formula  space group  functional  result
cubic BAs  F-43m  r²SCAN  cell volume V (Z = 4) 109.7 Å³
AgBiTeCl2  Cmcm  GGA-PBEsol  unit cell volume 555.0 Å³; number of formula units Z 4; volume per atom 27.75 Å³
intermetallic CaHg2  #191  r²SCAN  cell volume 75.66 Å³; number of formula units Z 1
Ge2SbGaTe2Se3  #156  rVV10  cell volume (Z = 1) 241.9 Å³
Ba2LaVO6 (barium lanthanum vanadium oxide)  #87  PET-OMat-S (machine-learned potential)  unit cell volume (Z = 2) 312.4 Å³
W3Se4Te2  #164  r2SCAN+rVV10  cell volume V (9 atoms) 201.6 Å³
Pt4Au5P  C2/m  r²SCAN  unit-cell volume 2637 Å³; number of formula units Z 16; volume per atom 16.48 Å³
LaMn2Sb2  P-3m1  r²SCAN  unit cell volume 134.3 Å³; number of formula units Z 1; volume per atom 26.85 Å³
LaRuRhPt3  Imma  r²SCAN  unit cell volume (24 atoms) 434.8 Å³
ThOHF  #166  SevenNet-0+D3(BJ) (machine-learned potential)  unit cell volume (hexagonal axes, Z = 6) 318.7 Å³
ScInAl2N4 (scandium indium aluminum nitride)  #160  DFT-LDA  unit cell volume (hexagonal axes) 237.4 Å³; number of formula units Z 3
NaLiBa2F6 (sodium lithium barium fluoride)  #148  GGA-PBEsol  cell volume (hexagonal axes, 30 atoms) 416.4 Å³
Mn2(OH)2BrCl  #156  r2SCAN+U+rVV10  unit-cell volume 112.1 Å³; number of formula units Z 1
intermetallic Sr2Cu2Ga  #71  r²SCAN  unit-cell volume (Z = 2) 241.7 Å³
Sb4Te3Se3  #8  r²SCAN  cell volume 627.8 Å³; number of formula units Z 2
Y2C (diyttrium carbide)  #166  r²SCAN  cell volume V (hexagonal axes, 9 atoms) 208.5 Å³